Computed values

r2SCAN+U+rVV10 predicts that V$_2$BrClF$_4$ (space group P2/m) has a share of the heat-carrying phonons' scattering that is by four-phonon collisions at 300 K by the Boltzmann equation in r2SCAN+U of 10.7 % and a free path beyond which half of the heat is carried at 300 K by the Boltzmann equation in r2SCAN+U of 17.5 nm.
r2SCAN+U predicts that PbCu$_2$O$_2$ (space group C2/c) has a share of the heat-carrying phonons' scattering that is by four-phonon collisions at 300 K by the Boltzmann equation in r2SCAN+U of 24.3 %.